Computed values

Nb$_6$Mo$_5$Ti (Immm, no. 71)
functional: DFT (r2SCAN)
unit cell volume: 403.0 Å³
number of formula units Z: 2

HfV$_3$O$_8$ (Immm, no. 71)
functional: PET-OMat-S (machine-learned potential)
unit cell volume (24 atoms): 262.1 Å³